Computed values

CdAl3N (Pm-3m, No. 221) | HSE | unit cell volume (5 atoms): 71.13 Å³
TiHfCN (P4/mmm, No. 123) | GGA-PBEsol | cell volume: 43.47 Å³ | number of formula units Z: 1
K2CdSiO4 (Pca21, No. 29) | r²SCAN | unit cell volume: 1007 Å³ | number of atoms in the cell: 64
SrZrSi2O7 (P21/c) | r2SCAN+rVV10 | unit-cell volume (Z = 4): 583.0 Å³
TaPt6Al (P4/mmm, No. 123) | r²SCAN | unit cell volume (Z = 1): 121.8 Å³
Nb2InC MAX phase (P63/mmc) | GGA-PBEsol | unit cell volume (8 atoms): 123.8 Å³
ZrCl (zirconium monochloride) (R-3m, No. 166) | r2SCAN+D4 | volume of the unit cell (hexagonal axes, 12 atoms): 276.0 Å³ | volume per atom: 23.00 Å³
Nb5Ni (Cmmm, No. 65) | HSE | cell volume: 199.1 Å³ | number of formula units Z: 2
AgCu2Sn4 (C2/m) | GGA-PBEsol | unit cell volume: 288.2 Å³ | number of atoms in the cell: 14 | volume per atom: 20.59 Å³
Pt2NiIn (C2/m, No. 12) | PET-OMat-S (machine-learned potential) | unit cell volume (8 atoms): 125.6 Å³
Pt2Au (Fd-3m) | r2SCAN+SOC | cell volume (24 atoms): 408.1 Å³
Cd5S2SeTe2 (R3m, No. 160) | GGA-PBEsol | unit-cell volume (hexagonal axes): 869.0 Å³ | number of formula units Z: 3
Mg2CdHg3O6 (R3) | GGA-PBEsol | unit-cell volume (hexagonal axes, 36 atoms): 543.2 Å³
TlMgScTe3 (P21/m, No. 11) | r2SCAN+rVV10 | volume of the conventional unit cell (12 atoms): 385.6 Å³
Al3BP3Sb (P3m1, No. 156) | r²SCAN | volume of the unit cell: 162.0 Å³ | number of formula units Z: 1
V2MoCu (P4/mmm, No. 123) | HSE | unit cell volume: 53.54 Å³ | number of atoms in the cell: 4
TaRh2Pt3 (Fddd, No. 70) | r²SCAN | conventional cell volume: 720.5 Å³ | number of atoms in the cell: 48
ZrOsSi (Pnma, No. 62) | GGA-PBE | unit cell volume (Z = 4): 196.0 Å³ | volume per atom: 16.33 Å³
Cs2MoO2S2 (C2/c, No. 15) | LDA (remark: doubtful: it relaxed to a cell whose proportions differ from the given one's by over 8%) | conventional cell volume (28 atoms): 709.3 Å³
MgCdGe2P4 (I-4, No. 82) | r²SCAN | volume of the unit cell: 355.8 Å³ | number of formula units Z: 2
HfS2 (Fd-3m) | GGA-PBEsol | unit cell volume (Z = 16): 1058 Å³
Sc2SnP (R-3m) | r²SCAN | volume of the conventional unit cell (hexagonal axes, 12 atoms): 260.4 Å³
AgHgSI (P212121) | r2SCAN+rVV10 | cell volume V: 461.1 Å³ | number of atoms in the cell: 16 | volume per atom: 28.82 Å³
low-temperature orthorhombic lanthanum cuprate | r²SCAN | volume of the conventional unit cell: 381.4 Å³ | number of formula units Z: 4
In2Ga2As2BiSb (Pm) | LDA | unit cell volume: 227.1 Å³ | number of formula units Z: 1
KLuMo2O8 (potassium lutetium double molybdate) (P-3m1, No. 164) | r²SCAN | cell volume V: 219.8 Å³ | number of formula units Z: 1 | volume per atom: 18.32 Å³
HfSe2S (P21/m, No. 11) | r2SCAN+rVV10 | volume of the unit cell (Z = 2): 178.3 Å³
TaRuBe2 (Fm-3m, No. 225) | r²SCAN | volume of the conventional unit cell: 188.0 Å³ | number of formula units Z: 4
PbHgTe2 (C2) | MACE-MPA-0 (machine-learned potential) | conventional cell volume (Z = 6): 790.6 Å³
Cd3(SeO3)2Cl2 (C2/m, No. 12) | r²SCAN | conventional cell volume: 452.4 Å³ | number of formula units Z: 2 | volume per atom: 17.40 Å³
HfTiO4 (hafnium titanate) (I-4m2, No. 119) | WC | unit cell volume: 151.5 Å³ | number of atoms in the cell: 12
SrIn2PbCl6 (R3, No. 146) | vdW-DF | unit cell volume (hexagonal axes, 30 atoms): 1083 Å³ | volume per atom: 36.12 Å³